DFT results

- A15 Mo3Os(100) surface (Pm-3n): r2SCAN electron work function 4.49 eV